First-principles data

Task: estimate the optB88-vdW result for ScIn2YN4 in Pmm2.
Answer: average electron effective mass 0.25 mₑ

Task: estimate the DFT (PBEsol) result for PtSnS4 in Pma2, #28.
Answer: average electron effective mass 0.63 mₑ

Q: What does r2SCAN meta-GGA give for LiScW2O8 in C2/c?
A: The average electron effective mass is 3.20 mₑ.

Q: What does r2SCAN+rVV10 give for Tl2CsBrF2 in P21/m, #11?
A: The average electron effective mass is 0.85 mₑ.